First-principles data

| Crystal | Symmetry | Theory | Magnetic moment [μB per atom] |
|---|---|---|---|
| hexagonal KErPo2 | P6_3/mmc | HSE06 hybrid DFT | 0.8 |